1. manganese(III) sulfate (space group #148): r²SCAN+U stiffness matrix element C11 86.0 GPa, stiffness matrix element C12 14.8 GPa, stiffness matrix element C13 29.3 GPa, stiffness matrix element C33 75.9 GPa, stiffness matrix element C44 40.6 GPa, stiffness matrix element C14 -3.6 GPa
2. K₂SiF₆ (110) grown on CdF₂ (110), lattice match 2: r²SCAN+rVV10 interface separation energy 0.576 J m⁻², minimum interfacial distance 2.30 Å, interface dipole potential step ΔV 0.536 eV
3. C₁₂H₁₄N₄NiO₆ (space group #2): r²SCAN+rVV10 hull distance 168 meV per atom, cohesive energy (E_coh) 4.92 eV per atom, ρ 1.82 g/cc
4. MgRu/ZrO₂ interface: r²SCAN with HSE06 band edges (remark: a learned potential made the glass; doubtful) Schottky barrier to the valence band 4.254 eV